At the r2SCAN with the gap of HSE06, with independent particles level, HfTaCo2SnBi (P-4m2) shows an imaginary refractive index k of the film at 365 nm of 3.08 and a film refractive index at 365 nm of 3.47.